First-principles data

Cr$_{5}$GaS$_{8}$ (Cm, #8) by r2SCAN => effective valence band density of states (300 K) 9.4e+19 per cm³, valence-band separation E$_{v1}$ − E$_{v2}$ within the VBM spin channel 0.06 eV, splitting between the highest spin-up and highest spin-down valence states 0.04 eV
Cr$_{2}$Nb$_{2}$C$_{3}$ (C2/m, #12) by r2SCAN+rVV10 => mass density 7.00 g/cm³, formation energy with respect to competing phases 0 meV atom⁻¹, crystal binding energy relative to isolated atoms 6.71 eV/atom, electronic density of states at the Fermi level N(E$_{F}$) 0.30 per eV per atom